DFT results

We ran DFT (r2SCAN) on Sr$_{2}$Zn$_{4}$AlSi$_{3}$ (space group P$\bar{4}$m2) and found that its ε″ (interband, 0.5 eV) is 26, its ε″ (interband, 0.75 eV) is 19, its ε″ (interband, 1 eV) is 15, its ε″ (interband, 1.25 eV) is 11, its ε″ (interband, 1.5 eV) is 11 and its ε″ (interband, 2 eV) is 19.

When MgInBi (space group F$\bar{4}$3m) is calculated with r2SCAN+rVV10, the ε″ (interband, 0.5 eV) is 98, the ε″ (interband, 0.75 eV) is 268, the ε″ (interband, 1 eV) is 128, the ε″ (interband, 1.25 eV) is 46, the ε″ (interband, 1.5 eV) is 35 and the ε″ (interband, 2 eV) is 17.

We ran DFT (r2SCAN) on ZrAuZn11 (space group C2/m) and found that its ε″ (interband, 0.5 eV) is 77, its ε″ (interband, 0.75 eV) is 58, its ε″ (interband, 1 eV) is 40, its ε″ (interband, 1.25 eV) is 29, its ε″ (interband, 1.5 eV) is 26 and its ε″ (interband, 2 eV) is 24.

When Ba$_{2}$SrGa$_{2}$Si$_{2}$ (space group Immm) is calculated with DFT (r2SCAN), the ε″ (interband, 3 eV) is 14 and the ε″ (interband, 5 eV) is 6.9.

When NdPdGe$_{2}$ (space group Cmcm) is calculated with DFT (r2SCAN), the ε″ (interband, 0.5 eV) is 45, the ε″ (interband, 0.75 eV) is 42, the ε″ (interband, 1 eV) is 33, the ε″ (interband, 1.25 eV) is 26, the ε″ (interband, 1.5 eV) is 16 and the ε″ (interband, 2 eV) is 17.

We ran DFT (r2SCAN) on La2Mo2N5 (space group P4/mmm) and found that its ε″ (interband, 3 eV) is 9.6 and its ε″ (interband, 5 eV) is 6.5.

We ran DFT (r2SCAN) on HfTaRu$_{2}$ (space group Fm$\bar{3}$m) and found that its ε″ (interband, 3 eV) is 23 and its ε″ (interband, 5 eV) is 13.

When CoPd$_{4}$Cu (space group P4/mmm) is calculated with DFT (r2SCAN), the ε″ (interband, 3 eV) is 10 and the ε″ (interband, 5 eV) is 5.4.